Calculated properties

When hydrogen at an interstitial site in minrecordite CaZn(CO₃)₂ (at the chemical potential limit most favorable to the defect) is calculated with r2SCAN with HSE06 band edges, the defect formation enthalpy with the Fermi energy at midgap is 1.69 eV. We ran a dielectric-dependent hybrid + spin-orbit coupling on BaGeO₃/KNbO₃, (001) orientation, at the in-plane lattice constant of KNbO₃ and found that its hole barrier from BaGeO₃ into KNbO₃ is 0.147 eV, its calculated energy gap of BaGeO₃ is 1.700 eV and its calculated energy gap of KNbO₃ is 2.889 eV. When Ca2Na2SeTeF2 [P4mm] is calculated with HISS, the K0 is 45 GPa. We ran r²SCAN on TaSbO4 [Pna21] and found that its average Bader volume of Ta is 9.1 Å³, its average Bader volume of Sb is 18.6 Å³ and its average Bader volume of O is 13.4 Å³. When Na2NiIrO4 [P2/m] is calculated with HSE, the largest unsigned sphere-projected magnetic moment among nickel sites is 1.68 μ_B and the largest unsigned sphere-projected magnetic moment among iridium sites is 0.49 μ_B. We ran r2SCAN+rVV10 on monoclinic NaOsH₂Br₈ [No. 12] and found that its H quadrupolar coupling magnitude is 0.110 MHz and its position of the highest-frequency peak in the hydrogen NQR spectrum is 0.084 MHz. When Ni3InGe2 [P6/mmm] is calculated with r²SCAN, the E_f is -0.3 eV/atom. We ran r²SCAN on rhombohedral Ti₆Al₇ [No. 166] and found that its unscreened plasma frequency is 1.55 eV, its rms Fermi velocity ⟨v_F²⟩^(1/2) is 1.67 ×10⁵ m/s, its resistivity–mean free path product (ρλ) is 37.6 ×10⁻¹⁶ Ω m², its minimum plasma energy ħω_p is 1.06 eV, its highest plasma frequency ωp in any direction is 1.75 eV and its resistivity–mean free path product along the best axis is 30.9 ×10⁻¹⁶ Ω m².